r2SCAN+rVV10 run on BiInTe3 in R3m finished: total magnetic moment = 0.00 μB per formula unit
r2SCAN+rVV10 run on Ca3Ni8In4 in P63mc, no. 186 finished: net magnetic moment = 0.00 μB/formula unit